orthorhombic ordered Ga0.2Al0.8N (#44) / GGA-PBEsol / static relative permittivity: 8.8
orthorhombic Al3GaP3As (#25) / r²SCAN+D4 / static relative permittivity: 10.1
Ba3SiS4O (R3m) / r²SCAN / static relative permittivity: 12.0
Sr2ZnO2Br2 (C2/m) / r²SCAN / static relative permittivity: 10.8